Simulation summary

Task: estimate the r²SCAN result for Mg2CrPt9 in #123 (remark: metallic, and in good metals electrons carry most of the heat).
Answer: K/G 2.37, compressional wave velocity 4.42 km s⁻¹, transverse sound velocity 2.29 km s⁻¹, average sound velocity 2.57 km s⁻¹, θD 310 K and minimum phonon thermal conductivity 0.82 W m-1 K-1

Task: estimate the r²SCAN result for MnPd6In in #107 (remark: metallic, and in good metals electrons carry most of the heat).
Answer: K/G 3.37, compressional wave velocity 4.55 km s⁻¹, transverse sound velocity 2.10 km s⁻¹, average sound velocity 2.36 km s⁻¹, θD 282 K and minimum phonon thermal conductivity 0.78 W m-1 K-1

Task: estimate the r²SCAN result for Lu6IrO12 in #148.
Answer: K/G 2.22, compressional wave velocity 5.17 km s⁻¹, transverse sound velocity 2.74 km s⁻¹, average sound velocity 3.06 km s⁻¹, θD 391 K and minimum phonon thermal conductivity 1.1 W m-1 K-1

Q: What does r²SCAN give for BaRhP in #64 (remark: metallic, and in good metals electrons carry most of the heat)?
A: The K/G is 2.77, the compressional wave velocity is 4.35 km s⁻¹, the transverse sound velocity is 2.15 km s⁻¹, the average sound velocity is 2.41 km s⁻¹, the θD is 247 K and the minimum phonon thermal conductivity is 0.57 W m-1 K-1.

Q: What does r²SCAN give for perovskite NdRhO3 in #62?
A: The K/G is 2.85, the compressional wave velocity is 6.05 km s⁻¹, the transverse sound velocity is 2.96 km s⁻¹, the average sound velocity is 3.33 km s⁻¹, the θD is 430 K and the minimum phonon thermal conductivity is 1.3 W m-1 K-1.

Q: What does r2SCAN+U give for V3O4F2 in Pc?
A: The K/G is 2.16, the compressional wave velocity is 8.14 km s⁻¹, the transverse sound velocity is 4.35 km s⁻¹, the average sound velocity is 4.86 km s⁻¹, the θD is 659 K and the minimum phonon thermal conductivity is 1.9 W m-1 K-1.

Q: What does r²SCAN give for Mg2NiRuSb2 in Ibam (remark: metallic, and in good metals electrons carry most of the heat)?
A: The K/G is 2.18, the compressional wave velocity is 4.67 km s⁻¹, the transverse sound velocity is 2.49 km s⁻¹, the average sound velocity is 2.78 km s⁻¹, the θD is 311 K and the minimum phonon thermal conductivity is 0.76 W m-1 K-1.

Task: estimate the r²SCAN result for Nd3SbO7 in #63.
Answer: K/G 1.89, compressional wave velocity 6.25 km s⁻¹, transverse sound velocity 3.48 km s⁻¹, average sound velocity 3.88 km s⁻¹, θD 472 K and minimum phonon thermal conductivity 1.2 W m-1 K-1

Q: What does r2SCAN+U give for Sr3Fe2RuO9 in #164 (remark: metallic, and in good metals electrons carry most of the heat)?
A: The K/G is 2.02, the compressional wave velocity is 6.97 km s⁻¹, the transverse sound velocity is 3.81 km s⁻¹, the average sound velocity is 4.25 km s⁻¹, the θD is 554 K and the minimum phonon thermal conductivity is 1.6 W m-1 K-1.

Q: What does r2SCAN+rVV10 give for SrLa2Te4 in Cmcm?
A: The K/G is 2.56, the compressional wave velocity is 3.36 km s⁻¹, the transverse sound velocity is 1.70 km s⁻¹, the average sound velocity is 1.91 km s⁻¹, the θD is 169 K and the minimum phonon thermal conductivity is 0.33 W m-1 K-1.

Q: What does r²SCAN give for La2Ag3Zn4In in #115 (remark: metallic, and in good metals electrons carry most of the heat)?
A: The K/G is 5.24, the compressional wave velocity is 3.51 km s⁻¹, the transverse sound velocity is 1.37 km s⁻¹, the average sound velocity is 1.55 km s⁻¹, the θD is 167 K and the minimum phonon thermal conductivity is 0.45 W m-1 K-1.

Q: What does r²SCAN give for GdBiO3 in #8?
A: The K/G is 2.18, the compressional wave velocity is 3.53 km s⁻¹, the transverse sound velocity is 1.88 km s⁻¹, the average sound velocity is 2.10 km s⁻¹, the θD is 242 K and the minimum phonon thermal conductivity is 0.61 W m-1 K-1.